## MnZnGa4O8 (F-43m), -1% biaxial strain parallel to (111)
DFT-r2SCAN results
net magnetic moment: 0.36 μB/atom

## SrCu16Be7SnSi7Te32 (Cmm2)
HSEsol results
net magnetic moment: 0.00 μB/atom

## ScGaHfO5 (P2/m)
r2SCAN+rVV10 results
net magnetic moment: 0.00 μB/atom

## ScMg3TiSb4 (P21/m)
r2SCAN+rVV10 results
net magnetic moment: 0.00 μB/atom

## Ti11Se4 (C2/m)
DFT-r2SCAN results
net magnetic moment: 0.00 μB/atom

## Fe2Rh4ZnGa (P4/mmm)
DFT-r2SCAN results
net magnetic moment: 1.13 μB/atom

## DyTm3O6 (R3)
DFT-r2SCAN results
remark: 4f moments left out
net magnetic moment: 0.00 μB/atom

## Am2GeMoO8 (I-4)
DFT-r2SCAN results
net magnetic moment: 1.00 μB/atom

## PdNi5 (P-62m)
DFT (LDA) results
net magnetic moment: 0.59 μB/atom

## Co4PtNi (Pmm2)
HSE12 results
remark: doubtful: the cell isn't fully relaxed
net magnetic moment: 1.62 μB/atom

## Pr2Zr2O5S2 (I4/mmm), at 10 GPa
DFT-r2SCAN results
net magnetic moment: 0.36 μB/atom

## Hf4Cr2IrRh (P4/mmm)
PBEsol+SOC results
net magnetic moment: 0.21 μB/atom